Simulation summary

ErFe2B2 (space group I4/mmm) was studied in r2SCAN, where its ΔE<sub>f</sub> equals -0.4 eV/atom.
LuCuAl (space group P-62m) was studied in r2SCAN, where its shear modulus equals 48.4 GPa, its elastic modulus equals 125 GPa, its Poisson's ratio equals 0.29, its density equals 8.23 g/cm³, its bulk modulus of elasticity equals 97.5 GPa and its universal anisotropy index A^U equals 1.5.
Within r2SCAN, Gd<sub>3</sub>ONS<sub>2</sub> (space group C2/m, No. 12) is found to have a magnitude of e²qQ/h at the N site of 0.804 MHz and a max. NQR freq. (N) of 0.648 MHz.
Within r2SCAN, LaRhGe3 (space group I4mm) is found to have a transition temperature T<sub>c</sub> calculated with μ* set to 0.10 of 0.41 K and a transition temperature T<sub>c</sub> calculated with μ* set to 0.16 of 0.00 K.